Task: estimate the GGA-PBEsol result for PbSi2C2Sn in P3m1, #156.
Answer: volume of the unit cell 99.07 Å³, number of atoms in the cell 6 and volume per atom 16.51 Å³

Q: What does GGA-PBEsol give for Zn3MgS2Te2 in Amm2, #38?
A: The volume of the unit cell (16 atoms) is 388.2 Å³.

Q: What does r²SCAN give for AlRuMn in Cmmm, #65?
A: The volume of the unit cell is 161.5 Å³ and the number of formula units Z is 4.

Q: What does r²SCAN give for Au5Pd6As in Immm, #71?
A: The volume of the unit cell (Z = 2) is 387.6 Å³.

Q: What does r²SCAN give for β-lanthanum?
A: The volume of the unit cell (4 atoms) is 148.7 Å³.

Task: estimate the AM05 result for K2Cu in P6/mmm.
Answer: volume of the unit cell 100.6 Å³, number of atoms in the cell 3 and volume per atom 33.52 Å³

Q: What does r²SCAN give for TaTi2O in R-3m, #166?
A: The volume of the unit cell (hexagonal axes, Z = 3) is 165.4 Å³ and the volume per atom is 13.78 Å³.

Q: What does r2SCANh give for MgZnSn2(SO4)6 in R3?
A: The volume of the unit cell (hexagonal axes) is 1352 Å³ and the number of formula units Z is 3.

Q: What does r²SCAN give for TaWZr2C4 in Pmm2?
A: The volume of the unit cell (8 atoms) is 97.32 Å³.

Q: What does r²SCAN give for GaMgF5 in C2/c, #15?
A: The volume of the unit cell (Z = 4) is 329.3 Å³.

Task: estimate the r2SCAN+SOC result for Sn2AuCu2 in P3m1, #156.
Answer: volume of the unit cell 92.51 Å³ and number of atoms in the cell 5

Task: estimate the BKS (force field) result for high quartz (silica).
Answer: volume of the unit cell (Z = 3) 124.3 Å³ and volume per atom 13.81 Å³